Simulation summary

crystal, symmetry, case, theory, remark, result
wurtzite gallium nitride, -, defect pair of a substitutional boron impurity at the gallium site and a substitutional arsenic impurity at the nitrogen site (B_Ga–As_N), HSE, -, (+2/+1) charge transition level above the VBM 0.48 eV; (+2/+1) charge transition level below the CBM 2.71 eV; (+1/0) charge transition level above the VBM 0.63 eV; (+1/0) charge transition level below the CBM 2.57 eV
Ir2PtGe4, C2/m, -, r²SCAN, -, V/N 17.9 Å^3/atom
LaGaTe2, P21/m, "O on Te's site, site 2e at 0.7 0.25 0.42, in the growth that favours it most", r²SCAN+rVV10 with HSE06 band edges, further charges may be stable, defect formation energy with E_F halfway between the VBM and CBM 2.06 eV
AgBi2CuO2S2, P-4m2, -, r²SCAN, -, energy above hull (E_hull) 38 meV/atom; cohesive energy E_c 3.57 eV atom⁻¹; calculated density 8.37 g/cm3; formation energy per atom including spin-orbit coupling -0.590 eV atom⁻¹
CaPtZn3, Cmcm, -, rev-vdW-DF2, doubtful: it includes the strain energy of another functional's geometry, E_form -0.48 eV atom⁻¹
Zr5Rh6Zn, Immm, -, r²SCAN, -, position of the reflectivity dip 560 nm; reflectance at the dip minimum 40 %
LaRuIn, C2/m, -, r²SCAN, -, L* value 79; redness (a*) 1; CIELAB b* 1; colour coordinate C* (CIELAB) 1
RbKUF6, P-31c, -, r²SCAN+U, -, energy above hull (E_hull) 93 meV/atom; calculated density 3.99 g/cm3
ZrFeCoSi2, I-4m2, -, r²SCAN, -, minimum cobalt–silicon bond distance d_min 2.22 Å; minimum iron–silicon bond distance d_min 2.22 Å; minimum zirconium–silicon bond distance d_min 2.93 Å
tetragonal MoSi2(001) deposited on monoclinic InTaO4(010), -, -, r²SCAN+rVV10, this method failed a lab check: work of separation, work of interfacial separation 1.98 J/m^2
Ag10Si4O13, P-1, "substitutional aluminum impurity at the silicon site (Al_Si), Wyckoff position 2i (0.22, 0.58, 0.75), chemical potentials set by the decomposition products", r²SCAN with HSE06 band edges, further charges may be stable, defect formation energy at the valence band maximum (q = -1) 1.60 eV
ordered Mo0.5W0.5Co2Ni, Cmmm, +1.2% biaxial strain parallel to (010), r²SCAN+rVV10, -, density of states N(E) averaged over approximately E_F ± 0.2 eV 1.088 states/eV per atom; E_strain 3.754 meV/atom; mean in-plane stress σ_∥ (positive = tensile) 4.062 GPa
C14H12Br2N2Pb, C2/c, -, r²SCAN+rVV10, -, V_zz at the Br nucleus -11.0 ×10²¹ V/m²; EFG asymmetry (Br) 0.62; absolute value of the nuclear quadrupole coupling constant of bromine 82.3 MHz; highest Br NQR frequency 43.7 MHz
CuPdO3, P-1, -, r²SCAN+U, -, AFM–PM transition temperature T_N 47 K; T_MFA 91 K; paramagnetic Curie temperature θ_p -74 K; width of the magnon spectrum 48 meV; spin-wave velocity along the fastest direction 22 km/s; lowest spin-wave speed c_min 6.2 km/s
ordered Mg0.5Cd0.5O, R-3m, valence-band holes, r²SCAN+SOC, -, S at carrier concentration 1e+18 cm⁻³ and T = 600 K 857 μV/K; S at carrier concentration 1e+19 cm⁻³ and T = 600 K 659 μV/K; S at carrier concentration 1e+20 cm⁻³ and T = 600 K 460 μV/K; S at carrier concentration 1e+21 cm⁻³ and T = 600 K 263 μV/K
Fm-3m Rb2O(100) on P2/c ScTaO4(11-1), -, -, r²SCAN+rVV10, -, work of interfacial separation 0.34 J/m^2; minimum atom–atom distance between film and substrate 2.96 Å; interface dipole -1.56 eV